DFT results

V3Al2O (P4132) by PBEsol -> net magnetic moment μ 0.00 μB/atom
FePt2Ni6 (C2/m) by EAM (force field) -> volume 11.5 Å3/atom
ordered Ga0.5Al0.5P (R3m) by r2SCAN (remark: signs depend on the cell's orientation) -> d15 0.7 pC/N, d22 0.4 pC/N, d31 0.2 pC/N, d33 -0.5 pC/N
Sc2PdAg (Fm-3m) by vdW-DF2 -> volume 20.3 Å3/atom
MgZn2-type ErTc2 by r2SCAN -> ratio of absorption cross-section to particle volume for a small sphere suspended in water at wavelengths of 400 to 700 nm 12 μm²/μm³, ratio of absorption cross-section to particle volume for a small sphere suspended in water at wavelengths of 700 to 1350 nm 3.0 μm²/μm³
CsGdPo2 (R-3m) by r2SCAN+rVV10 -> theoretical minimum direct band gap 1.49 eV, theoretical band gap in the presence of spin-orbit coupling 0.68 eV
Ga5Al2N7 (Imm2) by PBEsol -> modulus of rigidity (Hill average) 109.0 GPa, Hill-averaged Young's modulus 274.9 GPa, Poisson's ratio (Voigt–Reuss–Hill average) 0.261, empirical-model Hv 16.46 GPa
CsNp2F7 (Amm2) by r2SCAN+U -> net magnetic moment μ 0.00 μB/atom
alpha-Al2O3 (R-3c), F_O–C_Al complex by r2SCAN (remark: C_Al–F_O can rearrange into a lower defect) -> metastable (0/-1) thermodynamic transition level above the valence band edge 4.65 eV, metastable (-1/-2) thermodynamic transition level above the valence band edge 4.48 eV
Zn3Al2SeS5 (Cm) by HSE06 -> theoretical band gap Eg 3.24 eV
SrCaZnSb2(1 0 0) (Cmc21), outermost layer SrCaZnSb2, subsurface SrCaZnSb2, from the bulk band edges by HSE06 -> surface electron affinity 3.18 eV
Zr2Fe2RhIrAl2 (P-4m2) by r2SCAN -> energy above the hull (EAH) 127 meV atom⁻¹, cohesive energy (E_coh) 5.69 eV/atom, mass density 9.09 g/cm3, energy of formation including the spin-orbit interaction -0.626 eV/atom